| Formula | Space group | Theory | Remark | Result |
|---|---|---|---|---|
| HfMoO4 | P21/c | r2SCAN | - | unit cell volume (24 atoms) 265.2 Å³ |
| ThIr2Ge2 | P4/nmm | r2SCAN | - | unit cell volume (Z = 2) 183.5 Å³ |
| zirconium silicon selenide | P4/nmm, tetragonal | LDA | - | unit cell volume 105.6 Å³; number of formula units Z 2 |
| wolframite-type MnMoO4 | P2/c | PBE | not the ground state | unit cell volume 137.4 Å³; number of formula units Z 2 |